r²SCAN predicts that BaCuSn2S4 (space group Cmcm) has an E above hull of 76 meV per atom, a cohesive energy E_c of 3.94 eV/atom, a D(E_F) of 0.28 per eV per atom, a band-structure Sommerfeld coefficient γ_band of 5.20 mJ/(mol K²), a volumetric mass density of 4.99 g/cm^3 and a ΔE_f with SOC of -0.903 eV/atom. r²SCAN predicts that orthorhombic Sc2NiAs (space group Amm2) has an E above hull of 36 meV per atom, a cohesive energy E_c of 4.89 eV/atom, a D(E_F) of 0.44 per eV per atom, a band-structure Sommerfeld coefficient γ_band of 4.20 mJ/(mol K²) and a volumetric mass density of 5.26 g/cm^3. r²SCAN gives orthorhombic La2Pd5Zn3 (space group Ibam) an E above hull of 54 meV per atom, a cohesive energy E_c of 3.98 eV/atom, a D(E_F) of 0.48 per eV per atom, a band-structure Sommerfeld coefficient γ_band of 11.2 mJ/(mol K²) and a volumetric mass density of 8.81 g/cm^3. PBEsol+DMFT predicts that orthorhombic ordered Ta2Mo0.5W0.5 (space group Cmmm) has an electronic heat capacity coefficient of 6.642 mJ/(mol K²). r²SCAN gives Mg2ZnAl (space group Cm) an E above hull of 81 meV per atom, a cohesive energy E_c of 2.11 eV/atom, a D(E_F) of 0.37 per eV per atom, a band-structure Sommerfeld coefficient γ_band of 3.44 mJ/(mol K²) and a volumetric mass density of 3.16 g/cm^3. r²SCAN gives monoclinic Ca5Si2N6 (space group C2/c) a heat capacity at 50 K and constant volume of 31 J/(mol K), a heat capacity at 100 K and constant volume of 95 J/(mol K), a heat capacity at 200 K and constant volume of 187 J/(mol K), a heat capacity at 298 K and constant volume of 238 J/(mol K), a heat capacity at 600 K and constant volume of 296 J/(mol K) and a heat capacity at 1000 K and constant volume of 313 J/(mol K). r²SCAN predicts that Sr2ZrOsO6 (space group C2/m) has an E above hull of 21 meV per atom, a cohesive energy E_c of 6.22 eV/atom, a D(E_F) of 0.21 per eV per atom, a band-structure Sommerfeld coefficient γ_band of 5.0 mJ/(mol K²), a volumetric mass density of 7.00 g/cm^3 and a ΔE_f with SOC of -2.785 eV/atom. r²SCAN gives tetragonal Zr2VPd9 (space group P4/mmm) an E above hull of 3 meV per atom, a cohesive energy E_c of 5.07 eV/atom, a D(E_F) of 0.25 per eV per atom, a band-structure Sommerfeld coefficient γ_band of 7.0 mJ/(mol K²) and a volumetric mass density of 10.59 g/cm^3.